First-principles data

Calculations on K4CuP2S8 (P-1) with EV93 yield a maximum local spin moment of 0.369 μB.
With r2SCAN+rVV10, we obtain for Fm-3m SrO(100) with a Fm-3m DyH2(111) overlayer (remark: this method failed a lab check: work of separation) an ideal work of separation (W_sep) of 0.50 J/m^2.
Calculations on Cu2HgGeS2Se2 (Fmm2) with DFT-PBEsol yield a volume per atom of 21.1 A^3/atom.
Calculations on SrMgNi2In4 (Amm2) with DFT-r2SCAN yield a ⟨V_Bader⟩(Sr) of 18.3 Å³, a ⟨V_Bader⟩(Mg) of 8.4 Å³, a ⟨V_Bader⟩(Ni) of 19.6 Å³ and a ⟨V_Bader⟩(In) of 25.7 Å³.
Calculations on K on Ba's site in Ba2MgB6O12 (R-3) (in the growth that favours it most) with r2SCAN with HSE06 band edges (remark: further charges may be stable) yield a formation energy with the Fermi level at midgap of 0.00 eV.
Calculations on Li2MgPb (Fm-3m) with DFT-r2SCAN yield a mean Bader charge on lithium atoms of 0.85 e, a mean Bader charge on magnesium atoms of 1.05 e and a mean Bader charge on lead atoms of -2.74 e.
With PET-OMat-S (machine-learned potential), we obtain for Mn2Hf2ZrS8 (C2) an E_form of -1.24 eV atom⁻¹.
Experimentally, Lu2S3 (corundum, R-3c) has a band gap of 3.18 eV. With DFT-r2SCAN, we obtain for lutetium sulfide (Pnma) a calculated band-gap energy of 1.00 eV.
Calculations on La4Cu3O4Se4 (I-42m) with DFT-r2SCAN yield a total magnetic moment per atom of 0.00 Bohr magnetons per atom.
With r2SCAN+rVV10, we obtain for SrCeCuSe4 (P21/m) a closest Cu–Se contact distance of 2.36 Å, a closest Ce–Se contact distance of 2.88 Å and a closest Sr–Se contact distance of 3.06 Å.
Calculations on Fm-3m CrN(100) with a P-6m2 MoP(10-11) overlayer with r2SCAN+rVV10 (remark: this method failed a lab check: work of separation) yield an ideal work of separation (W_sep) of 2.80 J/m^2.
Calculations on RbSbTe2 (R-3m) with r2SCAN+rVV10 shifted to the HSE06 gap yield a zero-frequency electronic refractive index of 3.51, an optical dielectric constant of 12.3, a n(589 nm) of 4.81, a long-wavelength Δn of 0.537, a Δn(589 nm) of 1.644 and a photon energy at which the direct absorption coefficient reaches 1 μm⁻¹ of 1.64 eV.